Computed values

DFT-r2SCAN run on Ba2SrWO6 (Fm-3m) finished: cell volume V = 638.4 Å³, number of atoms in the cell = 40, volume per atom = 15.96 Å³
PET-MAD-S 1.6 (machine-learned potential) run on InGa5Al2N8 (Cm) finished: cell volume V = 371.5 Å³, number of atoms in the cell = 32
DFT-r2SCAN run on PtSc7B24O48 (P1) finished: volume of the unit cell = 902.4 Å³, number of atoms in the cell = 80
DFT-r2SCAN run on tantalum niobium carbide TaNb2C3 (P2/m) finished: volume of the conventional unit cell = 134.5 Å³, number of atoms in the cell = 12